First-principles data

Task: estimate the r2SCAN meta-GGA result for a (10-11)-oriented HoCd2 surface [#191] (top layer Cd, then Ho).
Answer: isotropic surface stress f (tensile positive) 0.6 N/m

Task: estimate the r2SCAN meta-GGA result for a (10-10)-oriented CaAgP surface [#189] (top layer a half-occupied layer of CaAgP, then Ag).
Answer: isotropic surface stress f (tensile positive) 0.1 N/m